Calculated properties

Sc5Co4Pd (P4/mmm)
functional: r²SCAN
energy above the convex hull: 4 meV per atom
atomisation energy per atom: 4.75 eV atom⁻¹
DOS at EF: 0.36 per eV per atom
band value of the electronic specific heat coefficient: 8.4 mJ/(mol K²)
mass density: 5.88 g/cm^3

brownmillerite Ca₂MnFeO₅
functional: r2SCAN+U
vibrational entropy at 50 K: 8.1 J/(mol K)
vibrational entropy at 100 K: 39.6 J/(mol K)
vibrational entropy at 200 K: 114.3 J/(mol K)
vibrational entropy at 298 K: 179.1 J/(mol K)
vibrational entropy at 600 K: 316.8 J/(mol K)
vibrational entropy at 1000 K: 426.6 J/(mol K)

B20 CrGe (P213), -1.5% uniaxial strain along [111]
functional: PBEsol+DMFT
linear specific heat coefficient γ: 12.828 mJ/(mol K²)

amorphous Al59Hf26Si15 oxynitride with 32% N
functional: r2SCAN+rVV10
remark: a learned potential made the glass
vibrational entropy at 300 K: 1.78 k_B per atom
ZPVE: 87.8 meV per atom